Ni3P-type Ta3Ge
functional: r²SCAN, with independent particles
imaginary part of the film's refractive index at 193 nm: 2.20
n_film(193 nm): 2.16
layer thickness d (OD = 3, λ = 193 nm): 48 nm

LiCuInI3 [Cmcm]
functional: r²SCAN with the gap of HSE06, with independent particles
imaginary part of the film's refractive index at 193 nm: 1.54
n_film(193 nm): 2.03